formula & space group & theory & mean Bader charge (Sr) [e] & mean Bader charge (Au) [e] & mean Bader charge (Ga) [e] \\
\hline
Ga2AuSr2 & C2/m & r2SCAN & 1.36 & -1.27 & -0.72 \\